Compound, Symmetry, Method, Result
SnBa₂I₆, R3̄m, rev-vdW-DF2, unit cell volume (hexagonal axes) 1281 Å³; number of atoms in the cell 27; volume per atom 47.43 Å³
Sn₆AgNi, P3, PET-OMat-S (machine-learned potential), unit cell volume 594.7 Å³; number of atoms in the cell 24
LuLiO₂, R3̄m, r2SCAN meta-GGA, cell volume V (hexagonal axes) 139.2 Å³; number of atoms in the cell 12
Ti2SiN, P63/mmc, r2SCANh, unit-cell volume (8 atoms) 96.80 Å³
PdNi₂₃Co₈, P4/mmm, r2SCAN meta-GGA, unit cell volume 345.0 Å³; number of formula units Z 1
Gd2AuON, P3m1, r2SCAN meta-GGA, unit-cell volume 95.65 Å³; number of formula units Z 1; volume per atom 19.13 Å³
PbSbS₂Br, C2/m, GGA-PBEsol, unit-cell volume 551.6 Å³; number of atoms in the cell 20
Ca2GeO4, P21/c, rigid-ion Morse (force field), unit cell volume (Z = 4) 404.8 Å³; volume per atom 14.46 Å³
AlGaN₂, Pna2₁, r2SCAN+rVV10, unit cell volume (16 atoms) 173.3 Å³; volume per atom 10.83 Å³
SnSi₆Ge₇, C2, PET-OMAD-S (machine-learned potential), volume of the conventional unit cell 618.3 Å³; number of formula units Z 2
CsY6Ni3Si3Cl6, P-62m, r2SCAN+rVV10, volume of the conventional unit cell 502.0 Å³; number of atoms in the cell 19; volume per atom 26.42 Å³
AlAgCl₄, P4̄2c, GGA-PBE, volume of the unit cell 370.1 Å³; number of formula units Z 2
C10H12N6O, C2/c, r2SCAN+rVV10, volume of the unit cell 1159 Å³; number of atoms in the cell 116
InAu₃AgLa, R3m, GGA-PBEsol, "cell volume (hexagonal axes, Z = 3) 369.3 Å³"
RhAuMg₂, P4/mmm, mBEEF, volume of the conventional unit cell 62.10 Å³; number of atoms in the cell 4
GeSi₇, Cm, r2SCAN0, unit cell volume (16 atoms) 323.6 Å³
CdLiSb₃O₆, R3, r2SCAN meta-GGA, cell volume (hexagonal axes) 554.4 Å³; number of atoms in the cell 33
AlZnCo₂Ru₂Ti₂, P4̄m2, r2SCAN meta-GGA, unit cell volume (Z = 1) 103.7 Å³; volume per atom 12.96 Å³
ZrHfSi₂O₈, I4̄m2, r2SCAN meta-GGA, unit-cell volume 260.7 Å³; number of formula units Z 2; volume per atom 10.86 Å³
AgAu₄Pd₄, I4/mmm, GGA-PBEsol, unit cell volume 284.5 Å³; number of atoms in the cell 18
KNdO2, R-3m, r2SCAN meta-GGA, unit cell volume (hexagonal axes) 213.0 Å³; number of atoms in the cell 12
CdO, Fm3̄m, MACE-MPA-0 (machine-learned potential), unit cell volume 108.8 Å³; number of formula units Z 4
Al₄AgCoRh₂, R3̄m, r2SCAN meta-GGA, unit cell volume (hexagonal axes) 323.2 Å³; number of atoms in the cell 24; volume per atom 13.47 Å³
monoclinic MnNiLa₂O₆, -, r2SCAN+U, cell volume 233.6 Å³; number of formula units Z 2
NiZr₂S₄, Cm, GGA-PBEsol, volume of the conventional unit cell 260.0 Å³; number of atoms in the cell 14
Al₃InSb₄, Pmm2, vdW-DF2, cell volume 271.1 Å³; number of atoms in the cell 8
OsCo₂Si₄, I4₁/a, r2SCAN meta-GGA, conventional cell volume 360.6 Å³; number of formula units Z 4; volume per atom 12.88 Å³
Rb3TeF, Pm-3m, r2SCAN meta-GGA, conventional cell volume 168.6 Å³; number of atoms in the cell 5
Ga₃SbAs₂, P3m1, DFT-LDA, volume of the unit cell (Z = 1) 144.0 Å³; volume per atom 24.00 Å³
CdPd₂Ba, Pmmn, PET-OMat-S (machine-learned potential), unit-cell volume (Z = 2) 211.9 Å³
HfO₂, Pca2₁, PET-MAD-S 1.6 (machine-learned potential), volume of the unit cell (12 atoms) 133.7 Å³; volume per atom 11.14 Å³
HfNbCSn, P6̄m2, r2SCAN meta-GGA, volume of the conventional unit cell (8 atoms) 131.9 Å³